Calculated properties

Within LDA, CdZn2S3 (P63mc) is found to have a unit cell volume (12 atoms) of 245.6 Å³. Within r²SCAN, Lu2Rh3Al9 (Cmcm) is found to have a unit cell volume (56 atoms) of 905.0 Å³. Within PET-OMat-S (machine-learned potential), O6Pb2TiZr (Pmm2) is found to have a unit-cell volume (10 atoms) of 143.4 Å³. Co3ZnZr8 (C222) was studied in r²SCAN, where its unit cell volume (24 atoms) equals 451.9 Å³ and its volume per atom equals 18.83 Å³. Within r²SCAN, Cu3GdMg2 (P4/mmm) is found to have a unit-cell volume (Z = 1) of 103.0 Å³. IrRe3 (I4/mmm) was studied in GGA-PBEsol, where its cell volume V (Z = 2) equals 115.1 Å³. AcHf2N3 (P-3m1) was studied in r²SCAN, where its unit-cell volume equals 84.06 Å³ and its number of formula units Z equals 1. Co2Cu5Ni (P2/m) was studied in GGA-PBEsol, where its unit cell volume equals 87.52 Å³ and its number of formula units Z equals 1.